triclinic C₇H₆ClNO₄S (P1̄, #2) was studied in r2SCAN+rVV10, where its elastic constant (C44) equals 8.6 GPa, its elastic constant (C55) equals 12.7 GPa, its elastic constant (C66) equals 10.7 GPa, its elastic constant (C14) equals -4.4 GPa, its elastic constant (C15) equals -10.8 GPa and its elastic constant (C16) equals 9.8 GPa.
Within r²SCAN, Zr4TaZn3 (P4/mmm) (remark: elastically unstable) is found to have an elastic constant (C11) of 122 GPa, an elastic constant (C12) of 131 GPa, an elastic constant (C13) of 102 GPa, an elastic constant (C33) of 126 GPa, an elastic constant (C44) of 75.6 GPa and an elastic constant (C66) of 62.0 GPa.
cubic Ru₂HfSi (Fm3̄m, #225) was studied in r²SCAN, where its elastic constant (C11) equals 448 GPa, its elastic constant (C12) equals 146 GPa and its elastic constant (C44) equals 106 GPa.
rhombohedral Ti₂FeCo₃ (R3̄m, #166) was studied in r²SCAN, where its elastic constant (C11) equals 282 GPa, its elastic constant (C12) equals 110 GPa, its elastic constant (C13) equals 97.4 GPa, its elastic constant (C33) equals 300 GPa, its elastic constant (C44) equals 58.8 GPa and its elastic constant (C14) equals 27.1 GPa.